DFT results

Formula	Space group	Case	Method	Result	expt.
WBe12	I4/mmm	-	r2SCAN meta-GGA	density 4.47 g/cm³; energy above competing phases -30 meV/atom; cohesive energy 4.23 eV/atom; states at Fermi level 0.09 per eV per atom	-
SrAsH	Cmcm	-	r2SCAN meta-GGA	density 4.47 g/cm³; energy above competing phases 71 meV/atom; states at Fermi level 0.19 per eV per atom	-
NaSr2GdTe4	I4/mmm	-	HSE06 hybrid DFT	density 5.09 g/cm³	-
Li2ZnTiO4	P2_1	-	DFT (PBEsol)	density 3.54 g/cm³	-
Mg2GeO4	Pnma	-	r2SCAN meta-GGA	density 4.04 g/cm³; energy above competing phases 18 meV/atom; cohesive energy 5.22 eV/atom	density 4.029 g/cm³ (olivine, single crystal, 298 K)
BiCd2O2(PO4)	Pna2_1	-	r2SCAN meta-GGA	density 6.67 g/cm³; energy above competing phases -19 meV/atom; cohesive energy 4.29 eV/atom	-
Pd6PtCd2Tl	Cmmm	without spin polarization	r2SCAN meta-GGA	density 12.79 g/cm³; cohesive energy 3.72 eV/atom; states at Fermi level 0.74 per eV per atom	-
Ti3Ge	Cmcm	without spin polarization	r2SCAN meta-GGA	density 5.38 g/cm³; cohesive energy 4.92 eV/atom; states at Fermi level 0.96 per eV per atom	-
Sm3Fe4ThO12	R3	-	HSE06 hybrid DFT	density 7.63 g/cm³; energy above competing phases 82 meV/atom	-
Li5Ge2	Immm	-	DFT (PBE)	density 2.35 g/cm³; energy above competing phases 110 meV/atom; cohesive energy 2.47 eV/atom; states at Fermi level 0.23 per eV per atom	-
PdTeI	P4_2/mmc	-	rev-vdW-DF2	density 6.22 g/cm³; energy above competing phases 356 meV/atom; states at Fermi level 0.55 per eV per atom	-
Li2FeO3	R-3c	-	r2SCAN meta-GGA	density 4.12 g/cm³; energy above competing phases 109 meV/atom; cohesive energy 4.52 eV/atom; states at Fermi level 0.11 per eV per atom	-
half-Heusler HfIrSb	-	-	rev-vdW-DF2	density 13.06 g/cm³; energy above competing phases -190 meV/atom	-
Rb2HgCoF6	Fm-3m	-	r2SCAN+U	density 5.60 g/cm³; energy above competing phases -2 meV/atom	-
TaNi2	I4/mmm	-	DFT (PBE)	density 12.45 g/cm³; energy above competing phases -3 meV/atom; cohesive energy 6.23 eV/atom; states at Fermi level 0.44 per eV per atom	-
La2NbSiN5	Ima2	-	r2SCAN meta-GGA	density 6.43 g/cm³; energy above competing phases -11 meV/atom; cohesive energy 6.30 eV/atom	-
BaNiS2	Cmcm	-	r2SCAN meta-GGA	density 4.78 g/cm³; cohesive energy 4.52 eV/atom; states at Fermi level 0.49 per eV per atom	BaNiS2 (tetragonal, P4/nmm): density 4.93 g/cm³ (single crystal, from cell volume, X-ray)
PdS6Cl2	Cmce	-	vdW-DF3-opt2	density 3.01 g/cm³; energy above competing phases 31 meV/atom	-
Ta3WMoC4	R3m	-	DFT (PBE)	density 13.78 g/cm³; energy above competing phases 35 meV/atom; cohesive energy 8.25 eV/atom; states at Fermi level 0.25 per eV per atom	-
CdZn3O4	P-43m	-	DFT (PBEsol)	density 6.058 g/cm³; mean distance to the nearest neighbour 2.004 Å; lattice constant a 4.674 Å; mean distance from the Cd site to its 4 nearest neighbours 2.166 Å	-
BiSI	Pnma	-	r2SCAN+rVV10	density 6.00 g/cm³; energy above competing phases 30 meV/atom; cohesive energy 2.83 eV/atom	density 6.87 g/cm³ (298 K, X-ray)
Li3Pt4Al	P-6m2	-	r2SCAN meta-GGA	density 12.52 g/cm³; cohesive energy 4.55 eV/atom; states at Fermi level 0.40 per eV per atom	-
Rb2PdH2	I4/mmm	-	r2SCAN meta-GGA	density 3.92 g/cm³; energy above competing phases -37 meV/atom; cohesive energy 2.34 eV/atom	-
Cs2BeHBr3	P2_1/c	-	r2SCAN+rVV10	density 3.87 g/cm³; energy above competing phases 64 meV/atom; cohesive energy 3.17 eV/atom	-
CaAl2Sb2O7	R32	-	r2SCAN meta-GGA	density 4.10 g/cm³; energy above competing phases 53 meV/atom; cohesive energy 5.36 eV/atom	-
OsOF3	I4/m	-	r2SCAN+rVV10	density 6.94 g/cm³; cohesive energy 4.54 eV/atom	-
MgNi(CO3)2	R-3	-	r2SCAN meta-GGA	density 3.71 g/cm³; energy above competing phases 1 meV/atom; cohesive energy 5.67 eV/atom	-
LiLu3O4	Pm-3m	-	r2SCAN meta-GGA	density 10.38 g/cm³; energy above competing phases 217 meV/atom; cohesive energy 6.24 eV/atom; states at Fermi level 0.18 per eV per atom	-
BiI2Cl	C2/m	-	r2SCAN+D4	density 5.14 g/cm³; energy above competing phases 27 meV/atom	-
Ti2NbCN2	I4mm	-	r2SCAN meta-GGA	density 6.230 g/cm³; mean distance to the nearest neighbour 2.111 Å; lattice constant a 3.055 Å; lattice constant c 13.06 Å; mean distance from the Nb site to its 6 nearest neighbours 2.174 Å	-
Ta2NbB6	R-3m	-	DFT (PBEsol)	density 10.58 g/cm³; mean distance to the nearest neighbour 1.997 Å; lattice constant a 5.350 Å; lattice constant c 9.873 Å; mean distance from Ta to its 12 nearest neighbours 2.426 Å; mean distance from Nb to its 12 nearest neighbours 2.427 Å	-
RbAgTe	P2_13	-	vdW-DF-cx	density 5.08 g/cm³	-